First-principles data

We ran r2SCAN+rVV10 on C21H12Cl2N2O3 (P-1) and found that its electrons per atom (filled shells, N 2p) is 3.1, its band centre from the valence band top (filled shells, N 2p) is -4.85 eV, its electrons per atom (filled shells, Cl 3p) is 5.1 and its band centre from the valence band top (filled shells, Cl 3p) is -3.20 eV.

We ran r2SCAN+rVV10 on Rb2CePd3S6 (Fmmm) and found that its energy above hull is 0.0 meV/atom, its cohesive energy is 4.33 eV/atom and its density is 4.61 g/cm³.

When double perovskite Sm2MgIrO6 is calculated with DFT (r2SCAN) (remark: 4f levels left out; 4f moments left out), the gap slope with pressure is -4.0 meV/GPa, the calculated gap slope with log volume is 0.71 eV, the calculated least direct gap slope with log volume is 0.65 eV, the log moment slope with log volume is 0.34 and the hydrostatic bulk modulus is 179 GPa.

When Sc4GaN5 (I4/m) is calculated with DFT-PBEsol, the calculated smallest direct gap is 1.309 eV.

We ran hybrid DFT (HSE06) on interstitial B (B_i) diffusion in cadmium(II) telluride (CdTe) (zinc-blende, q = +1) (remark: this method missed its lab check) and found that its migration barrier (in all three dimensions) is 0.83 eV.

When Ca6PdAu5 (Cmmm) is calculated with DFT (r2SCAN), the elastic constant (C44) is 25.2 GPa, the elastic constant (C55) is 25.5 GPa and the elastic constant (C66) is 20.2 GPa.

When the KNaS2O7 (010) surface (P-1) is calculated with r2SCAN+rVV10, the surface energy is 0.22 J/m2.

When La2VNiO6 (R-3) (-0.5% (0001) biaxial strain) is calculated with hybrid DFT (HSE06) (remark: not the ground state), the calculated band gap is 2.73 eV.